Q: What does r2SCAN give for HfZrGe2O8 (I-4m2)?
A: The most intense Raman peak is 387 cm-1, the area percentage of the strongest Raman peak is 25, the Raman scattering efficiency of the most intense mode is 140 ×10⁻⁹ per cm per sr, the total Raman scattering efficiency S is 540 ×10⁻⁹ per cm per sr and the average ion-clamped dielectric constant is 4.08.

Task: estimate the r²SCAN+rVV10 and r²SCAN result for MgZnSe2 (Cm).
Answer: most intense Raman peak 70 cm-1, area percentage of the strongest Raman peak 25, Raman scattering efficiency of the most intense mode 23 ×10⁻⁹ per cm per sr, total Raman scattering efficiency S 92 ×10⁻⁹ per cm per sr and average ion-clamped dielectric constant 5.19

Task: estimate the r²SCAN+rVV10 and r²SCAN result for ZnAl2Te3Se (P1).
Answer: most intense Raman peak 107 cm-1, area percentage of the strongest Raman peak 37, Raman scattering efficiency of the most intense mode 2000 ×10⁻⁹ per cm per sr, total Raman scattering efficiency S 5600 ×10⁻⁹ per cm per sr and average ion-clamped dielectric constant 7.00

Q: What does r2SCAN give for Bi(TeO3)F (Pca2_1)?
A: The most intense Raman peak is 56 cm-1, the area percentage of the strongest Raman peak is 29, the Raman scattering efficiency of the most intense mode is 730 ×10⁻⁹ per cm per sr, the total Raman scattering efficiency S is 2600 ×10⁻⁹ per cm per sr and the average ion-clamped dielectric constant is 4.60.